Task: estimate the r²SCAN+D4 result for As on the S site (next to 1 Sb) in Cu2Ba3Rb2Sb2S10 (space group P-1, no. 2) (substitution level 1/20).
Answer: calculated gap between the highest occupied and lowest unoccupied levels 0.281 eV

Q: What does HSE06 give for a neutral As vacancy (site 5 of 7) in Al4In3As7 (space group Cm, no. 8) (supercell of 42 atoms)?
A: The calculated gap between the highest occupied and lowest unoccupied levels is 0.000 eV.

Task: estimate the PBEsol result for a neutral O interstitial in KGeO6I (space group P312, no. 149) (supercell of 27 atoms).
Answer: calculated gap between the highest occupied and lowest unoccupied levels 1.461 eV

Task: estimate the r2SCAN result for N substituting for P (site 1 of 5) in InGa7P5As3 (space group Pm) (1 in 10).
Answer: calculated gap between the highest occupied and lowest unoccupied levels 0.000 eV

Task: estimate the evGW0@r²SCAN result for a neutral Ba interstitial in VBa2PO7 (space group Cm, no. 8) (supercell of 33 atoms).
Answer: calculated gap between the highest occupied and lowest unoccupied levels 3.459 eV

Q: What does DD-r²SCANH give for P on the Sn site (site 1 of 4) in ordered Si0.5Sn0.5 (space group P3m1, no. 156) (substitution level 1/16)?
A: The calculated gap between the highest occupied and lowest unoccupied levels is 0.000 eV.

Q: What does HSE06 give for a neutral Sb vacancy (site 5 of 6) in Al4GaInSb6 (space group P1, no. 1) (supercell of 24 atoms)?
A: The calculated gap between the highest occupied and lowest unoccupied levels is 0.000 eV.